* orthorhombic LiTiO(PO4): DFT (r2SCAN) CV at 50 K 12.0 J/(mol K), CV at 100 K 46.4 J/(mol K), CV at 200 K 101.6 J/(mol K), CV at 298 K 132.8 J/(mol K), CV at 600 K 174.4 J/(mol K), CV at 1000 K 189.6 J/(mol K)
* MgGa2Te4 in P-42m, no. 111: r²SCAN+rVV10 CV at 50 K 74.2 J/(mol K), CV at 100 K 124.6 J/(mol K), CV at 200 K 158.2 J/(mol K), CV at 298 K 166.6 J/(mol K), CV at 600 K 172.2 J/(mol K), CV at 1000 K 173.6 J/(mol K)